{"formula": "N2SiTi3", "sg": "P63/mmc", "xc": "r²SCAN", "cell volume V (12 atoms) [Å³]": 135.6}